Task: estimate the WC result for Ta (space group Fm-3m).
Answer: unit cell volume 73.35 Å³ and number of atoms in the cell 4